First-principles data

formula	symmetry	system	theory	result
Ag2CdSiTe2Se2	C2	Te vacancy, in the growth that favours it most	r2SCAN+rVV10 with HSE06 band edges	formation energy at the VBM for charge state +2 1.20 eV; formation energy at the VBM for charge state +1 1.82 eV; formation energy at the VBM for charge state 0 1.63 eV; formation energy at the VBM for charge state -1 2.56 eV; formation energy at the VBM for charge state -2 3.70 eV
SrInAlTe4	P4/nbm	at 300 K	r2SCAN+rVV10	phonon frequency at which cumulative κ_lat reaches 50% of the total 31 cm-1; phonon frequency at which cumulative κ_lat reaches 90% of the total 73 cm-1